Formula & Symmetry & Case & Theory & Calculated VBM–CBM gap [eV] \\
\hline
Mg2La3Ag & P4/mmm & - & HSE06 hybrid DFT & 0.00 \\
MgTaMoO6 & P42nm & - & HSE06 hybrid DFT & 1.79 \\
rhombohedral FeCuF$_{6}$ & R$\bar{3}$ & - & r2SCAN+U & 1.75 \\
Ti2GaAl & Fm-3m & - & HSE06 hybrid DFT & 0.00 \\
ordered ZrS$_{0.5}$Se$_{0.5}$Te & P3m1, No. 156 & under uniaxial strain of -1% in the [11-20] direction & vdW-DF3-opt2 & 0.00 \\
ZnSbBO5 & C2/c & - & HSE06 hybrid DFT & 4.40 \\
trigonal Ba$_{2}$PI & P$\bar{3}$m1 & - & HSE06 hybrid DFT & 2.09 \\
tetragonal PdAgNi$_{2}$Ti$_{8}$ & I4/mmm & - & HSE06 hybrid DFT & 0.00 \\